Calculated properties

tetragonal ordered Ag3In0.8Ga0.2 [P4/mmm, no. 123] was studied in DFT-r2SCAN, where its unit-cell volume (20 atoms) equals 361.6 Å³.

Within MACE-MPA-0 (machine-learned potential), Li9Pb4 [P63/mmc] is found to have a unit-cell volume of 534.1 Å³, a number of formula units Z of 2 and a volume per atom of 20.54 Å³.

rhombohedral ZnCdTe2 [R3m, no. 160] was studied in MACE-MPA-0 (machine-learned potential), where its unit-cell volume (hexagonal axes) equals 398.8 Å³ and its number of formula units Z equals 3.

monoclinic TaHf2S3Se3 [Cm, no. 8] was studied in r²SCAN+rVV10, where its unit-cell volume (Z = 2) equals 408.4 Å³.

Within DFT-r2SCAN, LiAlC [F-43m] is found to have a unit-cell volume (Z = 4) of 117.0 Å³.

Within TM, tetragonal BaRhGa3 [I4mm, no. 107] is found to have a unit-cell volume (10 atoms) of 209.5 Å³ and a volume per atom of 20.95 Å³.

Within r²SCAN+rVV10, triclinic Tl3NbS4 [P-1, no. 2] is found to have a unit-cell volume (Z = 2) of 446.9 Å³.

Within DFT-PBE, orthorhombic Cd3CoSe4 [Amm2, no. 38] is found to have a unit-cell volume (16 atoms) of 441.4 Å³.

Within DFT-r2SCAN, Eu2ZnCoO2S2 [P3m1] is found to have a unit-cell volume of 142.2 Å³ and a number of formula units Z of 1.

Within PET-OMAD-S (machine-learned potential), cubic PtAgZn2 [Fm-3m, no. 225] is found to have a unit-cell volume of 230.8 Å³ and a number of atoms in the cell of 16.

tetragonal NaC [I41/acd, no. 142] was studied in PET-OMat-S (machine-learned potential), where its unit-cell volume (Z = 16) equals 582.2 Å³.

cubic Cs4Cl3F [Pm-3m, no. 221] was studied in DFT-PBEsol, where its unit-cell volume (8 atoms) equals 307.1 Å³ and its volume per atom equals 38.39 Å³.

Within SG4, hexagonal ZrMoC2 [P63/mmc, no. 194] is found to have a unit-cell volume (Z = 2) of 89.27 Å³.

rhombohedral CsNa3(NO3)4 [R32, no. 155] was studied in DFT-r2SCAN, where its unit-cell volume (hexagonal axes) equals 873.6 Å³ and its number of formula units Z equals 3.

Within DFT-PBEsol, RuO2 [Pa-3] is found to have a unit-cell volume of 111.9 Å³ and a number of formula units Z of 4.

Within DFT (LDA), orthorhombic SrMgInAl2 [Imm2, no. 44] is found to have a unit-cell volume of 235.2 Å³ and a number of atoms in the cell of 10.

tetragonal Ta3TiVC5 [I4mm, no. 107] was studied in DFT-PBE, where its unit-cell volume equals 213.5 Å³ and its number of formula units Z equals 2.

Within r²SCAN+rVV10, monoclinic Sr6Sb2PS [P21/c, no. 14] is found to have a unit-cell volume (Z = 2) of 702.6 Å³.

orthorhombic Cr2Ni3Ga2B2 [Cmmm, no. 65] was studied in DFT-PBE, where its unit-cell volume equals 189.5 Å³, its number of atoms in the cell equals 18 and its volume per atom equals 10.53 Å³.

monoclinic In3P2Sb [Cm, no. 8] was studied in DFT-PBEsol, where its unit-cell volume (Z = 4) equals 678.0 Å³ and its volume per atom equals 28.25 Å³.

CuV2S4 [Fd-3m] was studied in DFT-PBEsol, where its unit-cell volume equals 923.3 Å³, its number of formula units Z equals 8 and its volume per atom equals 16.49 Å³.

Within DFT-HSE06, Na2LaScSeS3 [Pm] is found to have a unit-cell volume (8 atoms) of 189.2 Å³.

Within DFT-r2SCAN, In5P2Sb3 [Imm2] is found to have a unit-cell volume of 621.5 Å³ and a number of formula units Z of 2.

Within Stillinger-Weber (force field), monoclinic Cd3ZnTe4 [Cm, no. 8] is found to have a unit-cell volume of 1040 Å³ and a number of formula units Z of 4.

MgAg12Al3 [P4/mmm] was studied in DFT-r2SCAN, where its unit-cell volume equals 269.8 Å³ and its number of atoms in the cell equals 16.

Within DFT-PBEsol, monoclinic RuRh2CoAl4 [C2/m, no. 12] is found to have a unit-cell volume (Z = 2) of 202.9 Å³ and a volume per atom of 12.68 Å³.

Within r²SCAN-L, orthorhombic In3AlN2As2 [Pmm2, no. 25] is found to have a unit-cell volume of 159.1 Å³ and a number of formula units Z of 1.

Within PET-OMAD-S (machine-learned potential), rock-salt AgCl [Fm-3m] is found to have a unit-cell volume (Z = 4) of 161.5 Å³.

Within DFT-r2SCAN, orthorhombic SrAlAuS3 [Cmcm, no. 63] is found to have a unit-cell volume (24 atoms) of 529.8 Å³.

rhombohedral CaPt4In2Sn [R-3m, no. 166] was studied in SOGGA, where its unit-cell volume (hexagonal axes, 24 atoms) equals 432.9 Å³.

Within r²SCAN+rVV10, Mn5SbTe8 [P3m1] is found to have a unit-cell volume of 748.2 Å³, a number of formula units Z of 2 and a volume per atom of 26.72 Å³.

Within DFT-PBEsol, anti-ReO3 Cu3N is found to have a unit-cell volume (Z = 1) of 54.20 Å³ and a volume per atom of 13.55 Å³.